DFT results

Task: estimate the r2SCAN+U and HSE06 result for Sr2LaWO6 (C2/m).
Answer: wavenumber of the most intense infrared band 467 1/cm, intensity of the strongest IR band 1933 km/mol, total integrated IR intensity 11267 km/mol and highest polar longitudinal optical phonon frequency 707 1/cm

Q: What does r2SCAN+rVV10 and r2SCAN give for monoclinic C10H8O6Zn (C2/c)?
A: The wavenumber of the most intense infrared band is 1569 1/cm, the intensity of the strongest IR band is 1804 km/mol, the total integrated IR intensity is 8092 km/mol and the highest polar longitudinal optical phonon frequency is 3208 1/cm.

Task: estimate the r2SCAN meta-GGA result for triclinic O3 Si1 Sr1 (P-1).
Answer: wavenumber of the most intense infrared band 944 1/cm, intensity of the strongest IR band 440 km/mol, total integrated IR intensity 3001 km/mol and highest polar longitudinal optical phonon frequency 1085 1/cm

Task: estimate the r2SCAN+rVV10 and r2SCAN result for rhombohedral Mo2 O11 Ta2 (R-3m).
Answer: wavenumber of the most intense infrared band 631 1/cm, intensity of the strongest IR band 9480 km/mol, total integrated IR intensity 27253 km/mol and highest polar longitudinal optical phonon frequency 1061 1/cm

Q: What does r2SCAN+U and HSE06 give for maricite-type AgMnVO4?
A: The wavenumber of the most intense infrared band is 792 1/cm, the intensity of the strongest IR band is 1394 km/mol, the total integrated IR intensity is 5339 km/mol and the highest polar longitudinal optical phonon frequency is 901 1/cm.

Q: What does r2SCAN+rVV10 and r2SCAN give for monoclinic Ag1 Al1 Cd1 Te3 (Cm)?
A: The wavenumber of the most intense infrared band is 242 1/cm, the intensity of the strongest IR band is 324 km/mol, the total integrated IR intensity is 1083 km/mol and the highest polar longitudinal optical phonon frequency is 346 1/cm.

Task: estimate the r2SCAN+U and HSE06 result for tetragonal Ca2 F6 Mn1 (P4_2/mnm).
Answer: wavenumber of the most intense infrared band 358 1/cm, intensity of the strongest IR band 1001 km/mol, total integrated IR intensity 2417 km/mol and highest polar longitudinal optical phonon frequency 504 1/cm

Q: What does r2SCAN+rVV10 and r2SCAN give for trigonal Ca3 Se2 Te1 (P-3m1)?
A: The wavenumber of the most intense infrared band is 176 1/cm, the intensity of the strongest IR band is 1153 km/mol, the total integrated IR intensity is 1742 km/mol and the highest polar longitudinal optical phonon frequency is 254 1/cm.

Task: estimate the r2SCAN+U and HSE06 result for triclinic Mo1 O3 Sr1 (P-1).
Answer: wavenumber of the most intense infrared band 582 1/cm, intensity of the strongest IR band 1510 km/mol, total integrated IR intensity 7218 km/mol and highest polar longitudinal optical phonon frequency 716 1/cm

Task: estimate the r2SCAN meta-GGA result for orthorhombic La1 O9 P3 (C222_1).
Answer: wavenumber of the most intense infrared band 1267 1/cm, intensity of the strongest IR band 1713 km/mol, total integrated IR intensity 10924 km/mol and highest polar longitudinal optical phonon frequency 1353 1/cm

Q: What does r2SCAN+rVV10 and r2SCAN give for hexagonal Br2 H1 La1 (P6_3/mmc)?
A: The wavenumber of the most intense infrared band is 1019 1/cm, the intensity of the strongest IR band is 3891 km/mol, the total integrated IR intensity is 4254 km/mol and the highest polar longitudinal optical phonon frequency is 1124 1/cm.

Q: What does r2SCAN+rVV10 and r2SCAN give for tetragonal CsAuBr3 perovskite (I4/mmm)?
A: The wavenumber of the most intense infrared band is 59 1/cm, the intensity of the strongest IR band is 52.3 km/mol, the total integrated IR intensity is 199 km/mol and the highest polar longitudinal optical phonon frequency is 240 1/cm.

Task: estimate the r2SCAN+rVV10 and r2SCAN result for orthorhombic Au1 Rb1 Se1 (Cmcm).
Answer: wavenumber of the most intense infrared band 222 1/cm, intensity of the strongest IR band 47.7 km/mol, total integrated IR intensity 151 km/mol and highest polar longitudinal optical phonon frequency 243 1/cm

Task: estimate the r2SCAN+U and HSE06 result for triclinic Cr1 F6 Nb1 (P-1).
Answer: wavenumber of the most intense infrared band 502 1/cm, intensity of the strongest IR band 835 km/mol, total integrated IR intensity 2978 km/mol and highest polar longitudinal optical phonon frequency 684 1/cm

Task: estimate the r2SCAN and HSE06 result for monoclinic Gd2 O5 Si1 (C2/c).
Answer: wavenumber of the most intense infrared band 961 1/cm, intensity of the strongest IR band 956 km/mol, total integrated IR intensity 6457 km/mol and highest polar longitudinal optical phonon frequency 1046 1/cm

Q: What does r2SCAN meta-GGA give for monoclinic H2 K1 O2 P1 (C2/c)?
A: The wavenumber of the most intense infrared band is 1185 1/cm, the intensity of the strongest IR band is 599 km/mol, the total integrated IR intensity is 1856 km/mol and the highest polar longitudinal optical phonon frequency is 2376 1/cm.